Calculated properties

When Tl<sub>3</sub>K<sub>5</sub>O (Cmcm, #63) is calculated with r²SCAN with spin–orbit coupling, the r2SCAN gap with SOC is 0.29 eV.
We ran DFT (r2SCAN) on VRh2Zn (Pmmm) and found that its E<sub>form</sub> is -0.50 eV per atom.
When ordered Sc<sub>0.5</sub>Al<sub>0.5</sub>N (C2/m, #12) is calculated with PET-OMAD-S (machine-learned potential), the V/N is 9.8 Å³ per atom.
When RhSbSe (P2<sub>1</sub>3, #198) is calculated with DFT (r2SCAN), the largest principal value of the r2SCAN BTE lattice thermal conductivity tensor at 300 K is 16.13 W/(m K).
We ran DFT (r2SCAN) on Tb₃FeB₇ (Cmcm, no. 63) and found that its compression modulus is 169 GPa.
When InSrAsO (P6<sub>3</sub>mc, #186) is calculated with DFT (r2SCAN), the V/N is 23.2 Å³ per atom.
When PdNbRb<sub>2</sub>S<sub>4</sub> (Fddd, #70) is calculated with r²SCAN+rVV10, the hull distance is 85 meV per atom, the atomization energy per atom is 4.30 eV per atom and the mass density is 3.79 g cm⁻³.
When LuMnB2 (Pnma) is calculated with DFT (r2SCAN), the G-modulus is 133 GPa and the Young's modulus (Y) is 299 GPa.